DFT results

## Tl3SbTe3 (P1)
r2SCAN meta-GGA results
ion-clamped dielectric constant: 18.39

## double perovskite Sr$_2$MgWO$_6$ (No. 87)
r2SCAN+rVV10 results
mass density: 6.50 g/cm3
formation energy with respect to competing phases: -58 meV per atom
cohesive energy per atom: 6.20 eV per atom